Computed values

We ran r²SCAN on the strontium yttrium silicide SrY₁₅Si₁₆ (Cmm2) and found that its unit cell volume is 1409 Å³ and its number of atoms in the cell is 64.

When Bi₄O₄STe (Cmmm) is calculated with LDA, the unit cell volume (20 atoms) is 367.1 Å³.

When the magnesium molybdenum sulfide MgMo₆S₈ (P1) is calculated with r²SCAN, the unit cell volume (Z = 1) is 278.4 Å³ and the volume per atom is 18.56 Å³.

When AsAu₂CuS₄ (I4̄2m) is calculated with r²SCAN, the unit cell volume is 331.2 Å³ and the number of atoms in the cell is 16.